Computed values

KMnF3 (110) with a Sb2Se3 (100) overlayer was studied in r²SCAN+rVV10, where its separation work equals 0.39 J m-2, its shortest interfacial contact distance equals 2.72 angstrom and its interface dipole potential equals -0.25 eV.